Computed values

antimony trifluoride (Ama2) | BLYP | formation energy -2.37 eV/atom; vs expt.: formation enthalpy -915.5 kJ/mol (orthorhombic, 298 K)
HgSbOSe (C2) | MACE-MPA-0 (machine-learned potential) (remark: doubtful) | formation energy -0.67 eV/atom
CPY10 (R-3m), 2/2 SL | r²SCAN+D3(BJ)-ATM (remark: doubtful: it includes the strain energy of another functional's geometry) | formation energy -0.36 eV/atom
IrRu (Pmma) | RPA@PBEsol (remark: doubtful: it includes the strain energy of another functional's geometry) | formation energy -0.07 eV/atom